* Pb3GeBr8 [No. 166]: vdW-DF3-opt2 E_f -0.8 eV/atom
* LiLuSiO4 [I-4]: DFT-r2SCAN E_f -3.1 eV/atom
* RbCuSe [No. 63]: DFT-r2SCAN E_f -0.8 eV/atom
* Gd4N2Se3 [No. 12]: DFT-PBE E_f -1.8 eV/atom